Calculated properties

DFT-r2SCAN predicts that La2Ru2Al2C [C2/m] has a single-crystal elastic constant C44 of 43.2 GPa, a single-crystal elastic constant C55 of 37.2 GPa, a single-crystal elastic constant C66 of 44.7 GPa, a single-crystal elastic constant C15 of -15.4 GPa, a single-crystal elastic constant C25 of -2.4 GPa and a single-crystal elastic constant C35 of 0.2 GPa.

DFT-r2SCAN gives CuCo3La2As4 [P-4m2] a single-crystal elastic constant C11 of 199 GPa, a single-crystal elastic constant C12 of 62.6 GPa, a single-crystal elastic constant C13 of 80.0 GPa, a single-crystal elastic constant C33 of 196 GPa, a single-crystal elastic constant C44 of 81.9 GPa and a single-crystal elastic constant C66 of 53.0 GPa.

DFT-r2SCAN gives Rh3VTi4 [I4/mmm] a single-crystal elastic constant C11 of 289 GPa, a single-crystal elastic constant C12 of 167 GPa, a single-crystal elastic constant C13 of 126 GPa, a single-crystal elastic constant C33 of 339 GPa, a single-crystal elastic constant C44 of 55.5 GPa and a single-crystal elastic constant C66 of 88.4 GPa.

r2SCAN+rVV10 gives ordered InSe0.75S0.25 [Pmn21] (remark: elastically unstable) a single-crystal elastic constant C44 of -6.8 GPa, a single-crystal elastic constant C55 of 6.6 GPa and a single-crystal elastic constant C66 of -8.4 GPa.